formula, space group, system, theory, remark, result
tetragonal Pb2SnS2Se, "I4/mmm, No. 139", -, LDA, doubtful: it includes the strain energy of another functional's geometry, formation energy -0.54 eV/atom
trigonal MgTl2S2, "P-3m1, No. 164", -, r2SCAN, -, computed band gap 1.10 eV
Ni2Bi2Sb, P63/mmc, -, r2SCAN, -, formation energy -0.09 eV/atom
WAsBr, P63mc, "sheet, 2 layers", rev-vdW-DF2, -, cleavage energy 0.70 J/m2
tetragonal TlGd2CaN, "P4/mmm, No. 123", -, r2SCAN, -, shear modulus 60 GPa; Young's modulus 143 GPa
trigonal Zr2TaC2N, "P3m1, No. 156", -, PBEsol, -, "elastic constant C33 475.5 GPa; elastic constant C44 204.7 GPa; Drude plasma energy (mean over directions) 5.414 eV; Drude plasma energy (in the basal plane) 5.614 eV; Drude plasma energy (along c) 4.990 eV; resistivity times mean free path, ρλ (mean over directions) 11.38 10⁻¹⁶ Ω m²"
tetragonal Al3GaN4, "I-42m, No. 121", "(100) biaxial strain, ε = -3%", PBEsol, -, "shear modulus (Hill average) 111.6 GPa; Young's modulus (Hill average) 286.8 GPa; energy relative to the unstrained cell 17.77 meV/atom; mean in-plane stress, positive in tension -9.187 GPa; Poisson's ratio (Hill average) 0.285"
cubic Li8Te3O, "Pm-3m, No. 221", -, PBE, -, volume 18.9 Å³/atom
tetragonal OsCs2Cl4F2, "I4/mmm, No. 139", -, r2SCAN+rVV10, -, shear modulus 8 GPa; Young's modulus 21 GPa
monoclinic Nb4TaN5, "C2/m, No. 12", -, r2SCAN, -, lattice constant a 10.41 Å; lattice constant b 3.066 Å; lattice constant c 7.763 Å; density 9.542 g/cm³; mean distance to the nearest neighbour 2.165 Å; β of the conventional cell 119.0 °
tetragonal OsTa, "P4/mmm, No. 123", -, r2SCAN, -, density 19.27 g/cm³; energy above competing phases 84 meV/atom; cohesive energy 8.34 eV/atom; states at Fermi level 0.80 per eV per atom
orthorhombic indium(I) iodide, "Cmcm, No. 63", -, PBEsol, without LO-TO splitting, highest zone-center phonon frequency 89 cm-1